Calculated properties

When Li2In2SiS6 in Cc (at 300 K) is calculated with r²SCAN, the median free path (heat carriers) is 64 nm, the median speed (heat carriers) is 2.2 km/s and the median lifetime (heat carriers) is 23 ps.
When YRh2IrC in P4/mmm is calculated with r²SCAN, the states at the Fermi level per eV per atom of its element (Y 4d) is 0.013, the states at the Fermi level per eV per atom of its element (Rh 4d) is 0.21, the states at the Fermi level per eV per atom of its element (Ir 5d) is 0.12 and the states at the Fermi level per eV per atom of its element (C 2p) is 0.15.